Formula; Symmetry; Theory; Result
tetragonal MgCr2Ir3; P4/mmm; r²SCAN; Curie-Weiss temperature θCW -860 K
monoclinic Li3Sc2TiS6; C2/m; r²SCAN; Curie-Weiss temperature θCW -28 K
trigonal K3Li2RuF9; P-3m1; r²SCAN; Curie-Weiss temperature θCW -1.5 K
CaW(PO4)2; C2/m; r²SCAN+U; Curie-Weiss temperature θCW -37 K
triclinic Co3OF5; P-1; r²SCAN+U; "Curie-Weiss temperature θCW -261 K; spin-wave bandwidth 65 meV; spin-wave exchange stiffness D 421 meV Å²; magnetic exchange stiffness (Aex) 1.7 pJ/m"
monoclinic NaY2IrO6; P21/c; r²SCAN; Curie-Weiss temperature θCW -1.9 K
cubic Ra2TaMoO6; Fm-3m; r²SCAN; Curie-Weiss temperature θCW -528 K
monoclinic SrFe(AsO4)2; C2/m; r²SCAN+U; Curie-Weiss temperature θCW -44 K
orthorhombic BaMn3(PO4)3; Imma; r²SCAN+U; Curie-Weiss temperature θCW 79 K
2H-NbTe2; P63/mmc; r²SCAN; Curie-Weiss temperature θCW 387 K
Li4Re3O8; R-3m; r²SCAN; Curie-Weiss temperature θCW -314 K
monoclinic GdMnTeO6; C2/c; r²SCAN+U; Curie-Weiss temperature θCW 3.9 K
SrNiF4; I4/mcm; r²SCAN+U; Curie-Weiss temperature θCW 6.0 K
cubic Sr2TaMoO6; Fm-3m; r²SCAN; Curie-Weiss temperature θCW -821 K
RbCoMnCl6; P1; r²SCAN+U+rVV10; Curie-Weiss temperature θCW 9.8 K
rhombohedral MgCoF6; R-3; r²SCAN+U; Curie-Weiss temperature θCW -2.3 K